OsSe2 (Pa-3) | DFT-PBEsol | unit cell volume (12 atoms) 208.6 Å³
trigonal InAl5P4Bi2 (P3m1, no. 156) | DFT-PBEsol | unit cell volume 291.9 Å³ | number of formula units Z 1
SbP (C2) | r2SCAN+rVV10 | volume of the unit cell (8 atoms) 217.2 Å³
Ca4AlAs (P4/mmm) | r2SCAN+D3(BJ) | unit cell volume (Z = 1) 189.1 Å³
monoclinic Ti4B2SnPb (P2/m, no. 10) | hybrid DFT (HSE06) | unit cell volume (8 atoms) 129.3 Å³
rhombohedral In4PAs2Sb (R3m, no. 160) | GFN1-xTB (tight binding) | unit cell volume (hexagonal axes) 699.9 Å³ | number of formula units Z 3 | volume per atom 29.16 Å³
monoclinic SrCaW2O8 (P2, no. 3) | DFT (LDA) | cell volume V 152.5 Å³ | number of formula units Z 1
B2 CsBr | r2SCAN+D4 | volume of the conventional unit cell 79.66 Å³ | number of atoms in the cell 2
monoclinic GdCoC2 (Cc, no. 9) | SevenNet-l3i5 (machine-learned potential) | unit cell volume (16 atoms) 199.0 Å³
YSi2 (P6/mmm) | r2SCAN-L | unit cell volume 56.99 Å³ | number of formula units Z 1
2H-WTe2 (P63/mmc, no. 194) | r2SCAN+rVV10 | cell volume (6 atoms) 154.7 Å³
defect chalcopyrite HgGa2S4 (I-4) | r2SCAN+D3 | unit cell volume 313.5 Å³ | number of formula units Z 2 | volume per atom 22.39 Å³
trigonal Mn2Ga2Se5 (P-3m1, no. 164) | BEEF-vdW (remark: not the ground state) | unit cell volume (9 atoms) 224.3 Å³
B2 TiRu | DFT-PBEsol | volume of the conventional unit cell (2 atoms) 28.27 Å³ | volume per atom 14.13 Å³
orthorhombic TiIrSi (Pnma, no. 62) | DFT (r2SCAN) | volume of the conventional unit cell 173.5 Å³ | number of atoms in the cell 12
B2 TiFe | RPBE | unit cell volume (Z = 1) 26.42 Å³
orthorhombic ordered PbS0.75Te0.25 (Fmmm, no. 69) | DFT-PBEsol | conventional cell volume 1766 Å³ | number of atoms in the cell 64
trigonal Ni11GaGe4Si2O24 (P-3m1, no. 164) | DFT (r2SCAN) | conventional cell volume 410.3 Å³ | number of formula units Z 1
trigonal ordered Si0.0625Ge0.9375 (P3m1, no. 156) | GFN1-xTB (tight binding) | cell volume V 387.0 Å³ | number of atoms in the cell 16
trigonal BaSrMnSnO6 (P3m1, no. 156) | AM05+U | unit cell volume (10 atoms) 148.7 Å³
rhombohedral HgSrO2 (R-3m, no. 166) | DFT-PBEsol | unit-cell volume (hexagonal axes) 238.4 Å³ | number of atoms in the cell 12
tetragonal Sc5Sb4S (I4/m, no. 87) | DFT (r2SCAN) | cell volume 477.8 Å³ | number of formula units Z 2
orthorhombic NiAl2Cu3 (Pmmm, no. 47) | HSEsol | unit cell volume 71.34 Å³ | number of formula units Z 1
orthorhombic NiPd3O6 (Pmc21, no. 26) | r2SCAN+U | conventional cell volume (Z = 2) 220.0 Å³
orthorhombic (NH4)2VOF4 (Pna21, no. 33) | r2SCAN+U+rVV10 | unit cell volume (64 atoms) 504.3 Å³
hexagonal LiNb2B6 (P6/mmm, no. 191) | DFT (r2SCAN) | volume of the unit cell (Z = 1) 80.37 Å³
rhombohedral ScInTe3 (R3m, no. 160) | DFT (r2SCAN) | cell volume V (hexagonal axes, 15 atoms) 511.4 Å³ | volume per atom 34.09 Å³
zinc-blende ZnSe (F-43m, no. 216) | DFT (r2SCAN) | unit-cell volume (Z = 4) 181.9 Å³ | volume per atom 22.74 Å³
monoclinic ZnCdGaNO2 (P21, no. 4) | SevenNet-l3i5 (machine-learned potential) | unit cell volume 162.0 Å³ | number of formula units Z 2
rhombohedral MgCd3S2Se2 (R3m, no. 160) | DFT (r2SCAN) | unit-cell volume (hexagonal axes) 633.7 Å³ | number of formula units Z 3 | volume per atom 26.40 Å³
Sc5P4As (Immm) | r2SCAN+D3(BJ)-ATM | unit cell volume 377.9 Å³ | number of formula units Z 2
L10 VPt | MACE-MPA-0 (machine-learned potential) | cell volume (Z = 1) 28.50 Å³